First-principles data

Fe2Ta2TeSe5 (Pm) by rev-vdW-DF2 (remark: not the ground state; doubtful: it includes the strain energy of another functional's geometry) => alloy formation enthalpy from the P21/m parent compounds FeTaTe3 and FeTaSe3 14.48 meV atom⁻¹